Simulation summary

DFT (r2SCAN) run on Sr₂Cu₂ZnAl (space group Ibam, no. 72) finished: Im ε_inter at ħω = 0.5 eV = 65, Im ε_inter at ħω = 0.75 eV = 30, Im ε_inter at ħω = 1 eV = 29, Im ε_inter at ħω = 1.25 eV = 23, Im ε_inter at ħω = 1.5 eV = 24, Im ε_inter at ħω = 2 eV = 11
DFT (r2SCAN) run on Na₆HgCl₈ (space group Fm3̄m, no. 225) finished: rigidity modulus = 13.4 GPa, Young's modulus E = 33.6 GPa, ν = 0.25, volumetric mass density = 2.92 g/cc, bulk modulus (K) = 22.8 GPa, Ranganathan–Ostoja-Starzewski anisotropy index = 0.19
DFT (r2SCAN) run on NaLiOsCl₆ (space group P3̄1c, no. 163) finished: electron effective mass for density of states calculations = 11 m₀, electron effective density of states (Nc) at 300 K = 8.8e+20 per cm³, gap to the next-higher conduction band in the same spin channel = 0.00 eV, effective mass of holes = 12 m₀, effective hole mass for density of states calculations = 6.5 m₀, NV (300 K) = 4.2e+20 per cm³
hybrid DFT (HSE06) run on HoBr3 (space group C2/m) (remark: 4f levels left out) finished: calculated Eg = 4.88 eV